The (131) surface of ThCoGe2 in Cmcm was studied in RPBE (remark: on (131), nearest to Co), where its barrier to splitting gaseous H2 in RPBE equals 0.12 eV.